Computed values

- MoCr<sub>5</sub> in No. 12: PBEsol+DMFT electronic heat capacity coefficient γ 11.682 mJ/(mol K²)
- Zn<sub>5</sub>Ga in No. 123: DFT-r2SCAN energy above hull 51 meV/atom, cohesive energy 1.65 eV/atom, states at Fermi level 0.25 per eV per atom, unenhanced Sommerfeld coefficient 3.54 mJ/(mol K²), density 7.40 g/cm³
- Sn<sub>3</sub>AsSe<sub>2</sub> in No. 15: r2SCAN+rVV10 energy above hull 56 meV/atom, cohesive energy 3.44 eV/atom, states at Fermi level 0.37 per eV per atom, unenhanced Sommerfeld coefficient 5.16 mJ/(mol K²), density 6.38 g/cm³, formation energy with spin-orbit coupling -0.286 eV/atom
- Sc<sub>3</sub>SiC<sub>3</sub> in No. 63: DFT-r2SCAN energy above hull 11 meV/atom, cohesive energy 6.27 eV/atom, states at Fermi level 0.25 per eV per atom, unenhanced Sommerfeld coefficient 4.13 mJ/(mol K²), density 3.56 g/cm³